Simulation summary

compound, space group, method, reflectance at a wavelength of 450 nm [%], reflectance at a wavelength of 550 nm [%], reflectance at a wavelength of 633 nm [%], reflectance at a wavelength of 650 nm [%]
La7Zn3N2, Cmmm, r2SCAN, 55, 60, 60, 60
Pd4SbP, Cmc21, r2SCAN, 49, 55, 59, 58
HfZrSb, I4/mmm, r2SCAN, 41, 46, 56, 57
TaBS, P-3m1, r2SCAN+rVV10, 41, 42, 40, 41
Ir2PdZn6, P-31m, r2SCAN, 44, 55, 57, 58
Rh5AgIn4, P4/mmm, r2SCAN, 48, 52, 54, 54
SrMgAg4Sn2, R-3m, r2SCAN, 56, 58, 56, 56
CuAuZn5, Imma, r2SCAN, 69, 71, 68, 69
BaMn2Sn2, I4/mmm, r2SCAN, 49, 47, 49, 50
Sr2ScRhO6, Fm-3m, r2SCAN, 9, 10, 22, 24
TiNbMn2, P4/mmm, r2SCAN, 59, 58, 55, 54
IrPdZnGa, P4mm, r2SCAN, 41, 49, 54, 55
PdPtIn, P21/m, r2SCAN, 48, 55, 59, 60
Sr2Ru2Ga2C, C2/m, r2SCAN, 45, 43, 44, 45
ScRhCu2, I4/mmm, r2SCAN, 49, 48, 48, 47
FrTl2In, P21/m, r2SCAN, 60, 59, 58, 57